Nb₃WSe₈ (2L) | r²SCAN+rVV10 (remark: this method failed a lab check: work of separation) | work of separation: 0.374 J/m²
trigonal Na₂Sb₂Th (No. 164) | HSEsol | volume: 30.9 Å³ per atom
Sn2AsP (Amm2) | DFT-r2SCAN | unscreened plasma energy of free electrons: 7.20 eV | least unscreened plasma energy over polarisations: 2.66 eV | lowest plasmon: 16.01 eV | sunlight absorbed by an opaque piece: 38 % | daylight through a 10 nm film: 15 % | width of hyperbolic range: 0.81 eV
rhombohedral Lu₆O₁₂W (No. 148) | DFT-r2SCAN | net magnetic moment: 0.00 μB per atom
tetragonal HfPd₄Sb₄Zr₂ (No. 121), conduction-band electrons | r²SCAN + spin-orbit coupling (remark: The undoped crystal's own electrons and holes change the coefficient by 10 μV/K or more up to 10¹⁸ per cm³ at 600 K and up to 10¹⁹ at 900 K, and the second set's often at heavier doping and lower temperature too. Those values hang on the gap, and on giving electrons and holes the same relaxation time. HSE06 gives these bands a gap of 0.77 eV) | highest power factor over relaxation time (300 K): 13 ×10¹⁰ W/(m K² s) | highest power factor over relaxation time (600 K): 38 ×10¹⁰ W/(m K² s) | highest power factor over relaxation time (900 K): 64 ×10¹⁰ W/(m K² s)
Rh8Zn5B4 (Cmmm) | DFT-r2SCAN | electrons per atom (filled shells, Rh 4d): 8.4 | band centre from the Fermi level (filled shells, Rh 4d): -3.11 eV | electrons per atom (filled shells, Zn 3d): 10 | band centre from the Fermi level (filled shells, Zn 3d): -7.40 eV | electrons per atom (filled shells, B 2p): 2.4 | band centre from the Fermi level (filled shells, B 2p): -4.82 eV
Ba3Sr5Ge16 (Pm) | PET-MAD-S 1.6 (machine-learned potential) | volume: 28.4 Å³ per atom
rhombohedral Cd₂Mg₅S₄Se₃ (No. 160) | PET-MAD-S 1.6+D3(BJ) (machine-learned potential) | shear modulus (Hill average): 17.19 GPa | Young's modulus (Hill average): 46.70 GPa | elastic constant C11: 79.24 GPa | elastic constant C12: 46.11 GPa | elastic constant C13: 39.25 GPa | elastic constant C33: 86.63 GPa
orthorhombic CaInKTe₃ (No. 63) | r²SCAN+rVV10 | formation energy: -1.18 eV per atom
tetragonal silicon dioxide (SiO₂) (No. 82) | HSEsol | computed band gap: 7.50 eV [experimental value: SiO2 (amorphous): band gap = 8.9 eV (approximate)]
Mg (101̄1)/ScPO₄ (100) | r²SCAN+rVV10 with HSE06 band edges (remark: this method failed a lab check: a barrier's change between two metals on one substrate) | electron barrier: 1.29 eV | hole barrier: 5.42 eV
Ba4Te3Se (Pmmm), at 300 K | r²SCAN+rVV10 | frequency below which heat is carried in 100 nm grains (50%): 52 cm-1 | frequency below which heat is carried in 100 nm grains (90%): 88 cm-1
Fm-3m BaS(100) on I4/mmm Ca4Bi2O(001) | r²SCAN+rVV10 | work of separation: 1.02 J/m² | shortest distance across: 2.86 Å | interface dipole: -1.52 eV
CuAl₂ (110) with a MoN (101̄0) overlayer | r²SCAN+rVV10 | work of separation: 2.63 J/m² | shortest distance across: 1.82 Å
rhombohedral Au₂Pt₃ (No. 166), (011̄5) facet | DFT-r2SCAN | work function: 5.55 eV
orthorhombic ordered Sr₀.₅Ca₀.₅Si (No. 38) | DFT-r2SCAN | interband ε2 (3 eV): 12 | interband ε2 (5 eV): 6.4